With r²SCAN, we obtain for orthorhombic TlIn3Pt4 in Fmmm a volume of the unit cell (32 atoms) of 580.1 Å³ and a volume per atom of 18.13 Å³.
Calculations on rhombohedral InGaAsSb in R3m with PET-OMat-S (machine-learned potential) yield a volume of the unit cell (hexagonal axes) of 362.2 Å³ and a number of formula units Z of 3.
Calculations on Ni3Ga2Al in P212121 with r²SCAN yield a volume of the unit cell of 290.9 Å³ and a number of atoms in the cell of 24.
Calculations on W2Mo2SSe7 in P3m1 with rev-vdW-DF2 yield a volume of the unit cell of 242.4 Å³, a number of formula units Z of 1 and a volume per atom of 20.20 Å³.
Calculations on tetragonal Ga5AgCo4 in P4/mmm with r²SCAN yield a volume of the unit cell (Z = 1) of 126.6 Å³.
With DFT-LDA, we obtain for BAlAsSb in Cm a volume of the unit cell (Z = 4) of 327.7 Å³.
Calculations on PbSi4C5 in R3m with GGA-PBE yield a volume of the unit cell (hexagonal axes) of 358.3 Å³ and a number of atoms in the cell of 30.
With r²SCAN, we obtain for monoclinic Cu4Li3KF12 in C2/m a volume of the unit cell of 441.2 Å³ and a number of atoms in the cell of 40.
Calculations on tetragonal Sn2GeSi in I-42d with DFT-LDA yield a volume of the unit cell of 438.3 Å³ and a number of formula units Z of 4.
Calculations on Fe2Co3Au3 in Pmmm with GGA-PBE yield a volume of the unit cell (Z = 1) of 111.3 Å³.
With mBEEF, we obtain for tetragonal Pt5TiP in P4/mmm a volume of the unit cell (Z = 1) of 102.6 Å³.
With r²SCAN, we obtain for orthorhombic KAgCO3F in Ima2 a volume of the unit cell (Z = 4) of 405.4 Å³ and a volume per atom of 14.48 Å³.
Calculations on NiCoTe4 in P2/m with r²SCAN yield a volume of the unit cell (Z = 2) of 274.3 Å³.
Calculations on rhombohedral YBO3 in R-3c with r²SCAN yield a volume of the unit cell (hexagonal axes) of 356.5 Å³ and a number of formula units Z of 6.
With r²SCAN, we obtain for hexagonal GaFeDy3S7 in P6_3 a volume of the unit cell (Z = 2) of 491.0 Å³.
With r²SCAN, we obtain for hexagonal Cu5Ca in P6/mmm a volume of the unit cell of 88.20 Å³ and a number of atoms in the cell of 6.